First-principles data

We ran r2SCAN meta-GGA on SrNbF6 (space group Fm-3m, #225) (-3.6% uniaxial strain along [110], other dimensions held) and found that its spectral reflectance at 589 nm is 2.760 %, its optical constant n at 589 nm is 1.398, its imaginary refractive index (589 nm) is 0.003, its optical constant n at 193 nm is 1.697 and its imaginary refractive index (193 nm) is 0.006.
When CaCoNiGa2 (space group P42/mmc) is calculated with DFT (PBEsol), the spectral reflectance at 589 nm is 56.59 %, the optical constant n at 589 nm is 2.450, the imaginary refractive index (589 nm) is 3.267, the optical constant n at 193 nm is 1.540, the imaginary refractive index (193 nm) is 1.717 and the lowest zone-center optical phonon frequency (negative if imaginary) is 77.80 cm-1.